tetragonal CsScS2 (cesium scandium sulfide) (No. 122) | r2SCAN | unit cell volume (16 atoms) 541.1 Å³ | volume per atom 33.82 Å³
tetragonal TlCu4Se3 (thallium copper selenide) (No. 123) | PBEsol | unit cell volume 148.4 Å³ | number of formula units Z 1
Ba2MgTe3 (P-6) | PET-OMat-S (machine-learned potential) | unit cell volume (6 atoms) 314.6 Å³
TiRe5O18 (P-3m1) | r2SCAN | unit cell volume (Z = 1) 317.5 Å³
tetragonal GaAlBi2 intermetallic (No. 115) | WC | unit cell volume (4 atoms) 127.4 Å³
Sr24Ca7RhO32 (Pm) | r2SCAN | unit cell volume (64 atoms) 1048 Å³ | volume per atom 16.38 Å³
tetragonal CaMg3Rh4N4 (calcium magnesium rhodium nitride) (No. 121) | PET-MAD-S 1.6 (machine-learned potential) | unit cell volume 331.5 Å³ | number of atoms in the cell 24
orthorhombic CaMgMnO4 (calcium magnesium manganese oxide) (No. 42) | PBEsol | unit cell volume 299.1 Å³ | number of formula units Z 4
monoclinic MgFeW2N4 (magnesium iron tungsten nitride) (No. 11) | r2SCAN | unit cell volume (16 atoms) 158.2 Å³
orthorhombic HfTa2C2 (hafnium tantalum carbide) (No. 71) | SCAN+rVV10 | unit cell volume 134.2 Å³ | number of atoms in the cell 10
tetragonal Ba12O20Ra (No. 139) | r2SCAN | unit cell volume 1222 Å³ | number of formula units Z 2
tetragonal Mn2Co4SnSi (manganese cobalt tin silicide) (No. 123) | PBE | unit cell volume (8 atoms) 98.24 Å³ | volume per atom 12.28 Å³